First-principles data

* La<sub>2</sub>RuAgIn (P2<sub>1</sub>/m, No. 11): r²SCAN first-neighbor distance r(Ru–In) 2.72 Å, first-neighbor distance r(La–Ru) 2.80 Å, first-neighbor distance r(Ag–In) 2.90 Å
* Ag<sub>7</sub>AsS<sub>6</sub> (P2<sub>1</sub>3, No. 198): r²SCAN electron band mass 0.31 m0
* Cd<sub>5</sub>Se<sub>4</sub>Te (I4/mmm, No. 139): r²SCAN E<sub>f</sub> -0.59 eV atom⁻¹
* CaSc2O4 (Fd-3m): HSE06 calculated smallest direct gap 5.81 eV, crystallographic density D<sub>x</sub> 3.46 g/cm³, energy above the convex hull of competing phases -5 meV atom⁻¹ [experiment: CaSc2O4 (Pnma): density = 3.89 g/cm³]
* Ba<sub>2</sub>Ag<sub>6</sub>ZnGa (R-3m, No. 166): r²SCAN V<sub>zz</sub> at the Zn nucleus -5.38 ×10²¹ V/m², Zn-site field-gradient asymmetry parameter 0.00, magnitude of the Zn quadrupole coupling constant 15.9 MHz, highest ν<sub>NQR</sub>(Zn) 4.76 MHz, V<sub>zz</sub> at the Ga nucleus 4.15 ×10²¹ V/m², Ga-site field-gradient asymmetry parameter 0.00
* ZrCrGe (Pnma, No. 62): r²SCAN 4d orbital population per Zr atom (occupied states) 3.1, occupied Zr 4d band center relative to the Fermi level -1.99 eV, 3d orbital population per Cr atom (occupied states) 5.0, occupied Cr 3d band center relative to the Fermi level -1.93 eV, 4s orbital population per Ge atom (occupied states) 1.3, occupied Ge 4s band center relative to the Fermi level -9.21 eV
* Fe<sub>2</sub>Pd<sub>5</sub>Au (Pbam, No. 55), neutral Pd on the Au site (Pd<sub>Au</sub>), 32-atom cell, chemical potentials of the pure elements: r²SCAN formation enthalpy -0.11 eV
* PdPtSi<sub>2</sub>S<sub>6</sub> (Cm, No. 8): HSE06 calculated VBM–CBM gap 2.34 eV
* Zr<sub>2</sub>Ag (I4/mmm, No. 139): r²SCAN DOS(E<sub>F</sub>) 0.53 per eV per atom
* Eu(BF<sub>4</sub>)<sub>2</sub> (C2/m, No. 12): r²SCAN bulk modulus B<sub>0</sub> 51 GPa
* Ca<sub>6</sub>GeO<sub>8</sub> (Fm-3m, No. 225), electrons in the conduction band: r2SCAN+SOC (S²σ/τ)_max at T = 300 K 2.7 ×10¹⁰ W/(m K² s), (S²σ/τ)_max at T = 600 K 7.5 ×10¹⁰ W/(m K² s), (S²σ/τ)_max at T = 900 K 14 ×10¹⁰ W/(m K² s)
* ScHf<sub>3</sub>Ni<sub>12</sub> (P4/mmm, No. 123): r²SCAN reflectance trough wavelength 460 nm, reflectance at the dip 58 %